We ran r2SCAN on Ti3MoCo2Si3 [Amm2] and found that its maximum distance from Co to its first-shell neighbors is 2.399 Å.

When AgCuCo6 [Pmm2] is calculated with r2SCAN, the maximum distance from Co to its first-shell neighbors is 2.801 Å.